Computed values

Q: What does r²SCAN+rVV10 give for EuGaF5 (space group P21, #4)?
A: The density is 6.00 g/cm³, the energy above competing phases is 17 meV/atom and the cohesive energy is 4.87 eV/atom.

Q: What does HSE06 hybrid DFT give for KHf2N3 (space group I4/mmm)?
A: The formation energy is -1.44 eV per atom.

Q: What does DFT (PBEsol) give for Na3YLu2S6 (space group C2/m)?
A: The formation energy is -1.86 eV per atom.

Task: estimate the PBE+D3(BJ) result for a 2D sheet of MoReS2Te2 (space group Cm, #8) (2-layer).
Answer: cleavage energy 0.66 J/m²

Q: What does r²SCAN+rVV10 give for the (001) face of Pa2Mo (space group I4/mcm, #140)?
A: The work function is 3.70 eV.

Task: estimate the r2SCAN meta-GGA result for ReRhPt (space group Pnma).
Answer: volume 14.4 Å³ per atom

Q: What does DFT (PBEsol) give for TaWC (space group P3m1, #156)?
A: The elastic Debye temperature is 465.2 K.

Task: estimate the DFT (PBEsol) result for ScGaN2 (space group P3m1, #156).
Answer: density 4.633 g/cm³, mean distance to the nearest neighbour 1.984 Å, lattice constant a 3.359 Å, lattice constant c 5.235 Å and mean distance from the Sc site to its 4 nearest neighbours 2.060 Å

Task: estimate the DFT (PBE) result for SnAs (space group Fm-3m) (on the lattice of SnTe).
Answer: density of states within about 0.2 eV of the Fermi level 0.633 states/eV per atom and mean Fermi velocity 9.481 10⁵ m/s

Q: What does DFT (PBE) give for ScTaN2 (space group P63/mmc, #194)?
A: The magnetic moment is 0.00 μB per atom.

Task: estimate the PBEsol+DMFT at 600 K, paramagnetic result for O3-LiCrO2 (double counting: following, kelvin: 600).
Answer: gap of the paramagnet by DMFT 2.9 eV, paramagnet's largest lasting local moment along one axis by DMFT 2.9 μB and largest instantaneous local moment along one axis by DMFT 3.04 μB

Q: What does PET-OMAD-S (machine-learned potential) give for CuPt-type InGaAs2 ((0001) in-plane biaxial strain of -0.5%)?
A: The lowest optical phonon at the zone centre (negative if imaginary) is 41.86 cm⁻¹.